Simulation summary

We ran r²SCAN on VNi2Ir2 in C2/m and found that its quadrupole coupling size (Ni) is 3.88 MHz and its highest NQR line (Ni) is 1.97 MHz.

We ran r²SCAN on zinc metagermanate in Amm2 and found that its quadrupole coupling size (Ge) is 53.4 MHz and its highest NQR line (Ge) is 8.89 MHz.

When ZnBeSe2 in Pmn21 is calculated with r²SCAN, the quadrupole coupling size (Be) is 0.065 MHz and the highest NQR line (Be) is 0.033 MHz.

When Ca2Pt4GeAs3 in P-4m2 is calculated with r²SCAN, the quadrupole coupling size (Ge) is 36.4 MHz and the highest NQR line (Ge) is 6.07 MHz.

We ran r²SCAN on LaAu2AlSn in P4/nmm and found that its quadrupole coupling size (Al) is 2.79 MHz, its highest NQR line (Al) is 0.836 MHz, its field gradient Vzz (Sn) is 5.07 ×10²¹ V/m² and its field gradient's asymmetry (Sn) is 0.00.

We ran r2SCAN+rVV10 on C3H5KN4O3S in P21/c and found that its quadrupole coupling size (S) is 1.73 MHz and its highest NQR line (S) is 0.908 MHz.

We ran r2SCAN+U on Rb2CuNiO4 in Fdd2 and found that its quadrupole coupling size (Ni) is 54.3 MHz and its highest NQR line (Ni) is 28.6 MHz.

When Y2ScNiCu2Al3 in Amm2 is calculated with r²SCAN, the quadrupole coupling size (Cu) is 23.7 MHz and the highest NQR line (Cu) is 12.0 MHz.

We ran r²SCAN on TiNbAs in Pnma and found that its quadrupole coupling size (Nb) is 36.4 MHz, its highest NQR line (Nb) is 5.81 MHz, its field gradient Vzz (As) is 6.74 ×10²¹ V/m², its field gradient's asymmetry (As) is 0.37, its quadrupole coupling size (As) is 50.7 MHz and its highest NQR line (As) is 25.9 MHz.

We ran r²SCAN on Ti4MoC4N in R-3m and found that its quadrupole coupling size (N) is 0.174 MHz and its highest NQR line (N) is 0.131 MHz.

When Ca2Pd4GaAl3 in P-4m2 is calculated with r²SCAN, the quadrupole coupling size (Ga) is 6.77 MHz and the highest NQR line (Ga) is 3.38 MHz.

We ran r²SCAN on TaAuAl2 in P4/mmm and found that its quadrupole coupling size (Al) is 11.3 MHz and its highest NQR line (Al) is 3.39 MHz.

When CaMgZn11 in C2/m is calculated with r²SCAN, the quadrupole coupling size (Mg) is 2.79 MHz and the highest NQR line (Mg) is 0.792 MHz.

When GaTa(PO4)2(SO4) in Cc is calculated with r²SCAN, the quadrupole coupling size (Ta) is 1147 MHz, the highest NQR line (Ta) is 237 MHz, the field gradient Vzz (S) is -2.89 ×10²¹ V/m², the field gradient's asymmetry (S) is 0.33, the quadrupole coupling size (S) is 4.84 MHz and the highest NQR line (S) is 2.46 MHz.

When Sr2MnTaO6 in C2/m is calculated with r2SCAN+U, the quadrupole coupling size (Mn) is 30.4 MHz, the highest NQR line (Mn) is 9.09 MHz, the field gradient Vzz (Ta) is -18.1 ×10²¹ V/m², the field gradient's asymmetry (Ta) is 0.22, the quadrupole coupling size (Ta) is 1385 MHz and the highest NQR line (Ta) is 295 MHz.

When Ba2Cu2PuSe5 in C2/m is calculated with r2SCAN+rVV10, the quadrupole coupling size (Cu) is 9.22 MHz and the highest NQR line (Cu) is 5.04 MHz.